Simulation summary

formula & space group & system & functional & high-frequency dielectric constant used as input to AMSET \\
\hline
CdRb₄Cl₆ & #167 & - & perturbation theory (r²SCAN) & 2.5 \\
InNi₄Tl₃O₁₄ & #166 & temperature: 900, bands: hse06, carriers: electrons, doping: 19 & perturbation theory (r²SCAN+U) & 11.3 \\
Sn₂Rb₂S₃ & #199 & - & perturbation theory (r²SCAN) & 5.1 \\
zinc-blende GaSb & #216 & temperature: 600, bands: hse06, carriers: electrons, doping: 19 & perturbation theory (r²SCAN) & 15.6 \\
PtTiSi & #216 & temperature: 300, bands: hse06, carriers: holes, doping: 19 & perturbation theory (r²SCAN) & 16.3 \\
PoSe2 & P-3m1 & temperature: 600, bands: hse06, carriers: electrons, doping: 19 & perturbation theory (r²SCAN) & 18.0 \\
ScTlSe₂ & #166 & temperature: 300, bands: hse06, carriers: electrons, doping: 19 & perturbation theory (r²SCAN) & 8.9 \\
InBiS₃ & #11 & - & perturbation theory (r²SCAN) & 9.0 \\